{"formula": "MoCrGa2O6", "sg": "C2/c", "xc": "r2SCAN+U", "electrons per atom (filled shells, Mo 4d)": 4.0, "band centre from the valence band top (filled shells, Mo 4d) [eV]": -2.54, "electrons per atom (filled shells, O 2p)": 5.0, "band centre from the valence band top (filled shells, O 2p) [eV]": -4.01}
{"formula": "InPd8V2", "sg": "C2/m", "xc": "r²SCAN", "electrons per atom (filled shells, V 3d)": 3.7, "band centre from the Fermi level (filled shells, V 3d) [eV]": -1.85, "electrons per atom (filled shells, Pd 4d)": 9.3, "band centre from the Fermi level (filled shells, Pd 4d) [eV]": -3.03, "electrons per atom (filled shells, In 5s)": 1.1, "band centre from the Fermi level (filled shells, In 5s) [eV]": -6.28}
{"formula": "Ni4Zr3Sb4", "sg": "I-42m", "xc": "r²SCAN", "electrons per atom (filled shells, Sb 5p)": 3.7, "band centre from the valence band top (filled shells, Sb 5p) [eV]": -3.02}
{"formula": "Pu4AgO12", "sg": "P-1", "xc": "r2SCAN+U", "electrons per atom (filled shells, Ag 4d)": 9.1, "band centre from the valence band top (filled shells, Ag 4d) [eV]": -4.67, "electrons per atom (filled shells, Pu 6d)": 1.4, "band centre from the valence band top (filled shells, Pu 6d) [eV]": -4.01, "electrons per atom (filled shells, Pu 5f)": 4.9, "band centre from the valence band top (filled shells, Pu 5f) [eV]": -1.82}